Calculated properties

SnGeO₄ (space group No. 65)
functional: PBE
cell volume: 133.9 Å³
number of formula units Z: 2

La2AlGaSe6 (space group P4/mmm)
functional: PBEsol
cell volume: 236.0 Å³
number of formula units Z: 1